| crystal | space group | method | highest longitudinal-optic (LO) polar mode frequency [cm^-1] |
|---|---|---|---|
| α-NbO2 | I41/a | r²SCAN | 767 |
| SrAg2V4O12 | P4/nbm | r²SCAN | 965 |